Calculated properties

Calculations on La3Cr2CmV2O12 (Pmm2) with DFT-HSE06 yield a calculated energy band gap of 2.44 eV.

With DFT-HSE06, we obtain for Hf on Al's site next to a vacancy of O in α-Al2O3 (R-3c) (remark: another spin is within 0.1 eV) a magnetic moment (q = -1) of 2 Bohr magnetons.

Calculations on CoFe₂ (Cmcm, no. 63) with DFT-PBEsol (remark: doubtful) yield an aggregate compressional wave velocity VP of 7.288 km/s, a transverse sound velocity vt of the polycrystalline aggregate of 4.100 km/s and a Debye temperature from elastic constants of 627.1 K.

With DFT-HSE06, we obtain for CsSrPrBr₆ (P3̄1c, no. 163) (remark: 4f levels left out) a calculated smallest direct band-gap energy Eg,dir of 5.66 eV.

Calculations on La₆Ti₃S₁₄ (P3, no. 143) with DFT-r2SCAN yield a heat of formation of -2.18 eV per atom.

Calculations on a dilute Hf solute in SrRuO3 (I4/mcm) with DFT-r2SCAN (remark: it replaces Ru; with a chemical potential of -1.12 eV for the replaced atom) yield a heat of solution ΔH_sol from the pure element of -9.12 eV.

Calculations on a-Si₀.₅B₀.₃₉Ge₀.₁₁O₁.₈₀₅ with r²SCAN+rVV10 (remark: a learned potential made the glass; the cells have voids) yield a longitudinal acoustic velocity of 4.92 km/s and a transverse sound velocity of 2.83 km/s.

Calculations on antisite tin on the barium sublattice in BaSnS₃ (Pnma, no. 62) (in the growth that favours it most) with r²SCAN+rVV10 with HSE06 band edges (remark: further charges may be stable) yield a defect formation energy with EF halfway between the VBM and CBM of 0.06 eV.

With DFT-r2SCAN, we obtain for Zr6TiPd (I4/mmm) an elastic tensor component C11 of 147 GPa, an elastic tensor component C12 of 83.8 GPa, an elastic tensor component C13 of 83.5 GPa, an elastic tensor component C33 of 115 GPa, an elastic tensor component C44 of 51.3 GPa and an elastic tensor component C66 of 49.4 GPa.

Calculations on a neutral La vacancy in LaInO3 (P63cm) (site 2a at 0 0 0, La-rich) with DFT-r2SCAN yield a ΔEf of 13.95 eV.

Calculations on CaInGaO₄ (Cmcm, no. 63) with DFT-r2SCAN yield a highest infrared-active longitudinal optical mode frequency of 719 cm⁻¹.

With r²SCAN+U, we obtain for Fr2RbV3F12 (R-3) an abs(m_spin) on V (SOC) of 1.51 Bohr magnetons and a net spin magnetisation including spin-orbit coupling of 6.00 μB per formula unit.